Simulation summary

We ran HSE06 hybrid DFT on TlSmGeS4 (space group P21/m) (remark: 4f levels left out) and found that its calculated smallest direct band-gap energy Eg,dir is 2.97 eV, its calculated Eg (with SOC) is 2.83 eV and its calculated direct gap Eg,dir with spin-orbit coupling included is 2.91 eV.
When CsCl-type CsBr (space group Pm-3m) is calculated with r²SCAN0, the calculated smallest direct band-gap energy Eg,dir is 6.77 eV. Experiment gives it a band gap of 7.3 eV (CsCl type, mostly low-temperature values).
We ran HSE06 hybrid DFT on C24H36N2NiO8 (space group P1) and found that its calculated smallest direct band-gap energy Eg,dir is 5.08 eV.
When CuNiO3 (space group R3c) is calculated with r2SCAN meta-GGA, the calculated smallest direct band-gap energy Eg,dir is 0.60 eV.
When Y2IrSe5 (space group C2/m) is calculated with r²SCAN+rVV10, the calculated smallest direct band-gap energy Eg,dir is 0.41 eV.
When BiGeSe2I (space group C2/m) is calculated with HSE06 hybrid DFT, the calculated smallest direct band-gap energy Eg,dir is 1.21 eV.
We ran r2SCAN meta-GGA on KGaAs2O7 (space group P-1) and found that its calculated smallest direct band-gap energy Eg,dir is 3.91 eV.
When Ba2NpVO6 (space group C2/m) is calculated with r²SCAN+U, the calculated smallest direct band-gap energy Eg,dir is 1.29 eV and the calculated Eg (with SOC) is 1.10 eV.
When CaAl2C2 (space group P-3m1) is calculated with HSE06 hybrid DFT, the calculated smallest direct band-gap energy Eg,dir is 2.76 eV.
When Ag3TeS3I (space group R3m) is calculated with HSE06 hybrid DFT, the calculated smallest direct band-gap energy Eg,dir is 1.93 eV, the calculated Eg (with SOC) is 1.77 eV and the calculated direct gap Eg,dir with spin-orbit coupling included is 1.77 eV.
When La2CuZrO6 (space group P2_1/m) is calculated with HSE06 hybrid DFT, the calculated smallest direct band-gap energy Eg,dir is 3.24 eV.
We ran HSE06 hybrid DFT on LaCuS2 (space group P2_1/c) and found that its calculated smallest direct band-gap energy Eg,dir is 2.19 eV and its calculated Eg (with SOC) is 2.18 eV.